r2SCAN+rVV10 with HSE06 band edges run on monoclinic Tl2HfSe3 in P2_1/m, Tl-on-Se antisite, site 2e at 0.45 0.25 0.29 (remark: further charges may be stable) finished: unpaired-electron count n_unp at a net charge of +3 = 0.00, unpaired-electron count n_unp at a net charge of +2 = 1, unpaired-electron count n_unp at a net charge of -2 = 1, unpaired-electron count n_unp at a net charge of -3 = 0.00
hybrid DFT (HSE06) run on rhombohedral Lu4TiSn3O14 in R-3m finished: calculated direct gap E_g^dir = 4.60 eV
r2SCAN+rVV10 run on orthorhombic magnesium silicon nitride (010) with a fcc silver(110) overlayer finished: minimum distance across the interface d_min = 2.18 Å, interfacial dipole = 0.454 eV
r2SCAN+rVV10 shifted to the HSE06 gap run on triclinic C13H24ClNO in P-1 finished: refractive index n at 33° from [010] (λ = 589 nm) = 1.58, RI at 589 nm (vibration direction 36° from a) = 1.71, index of refraction at 589 nm for light polarized 23° from the c-axis = 1.73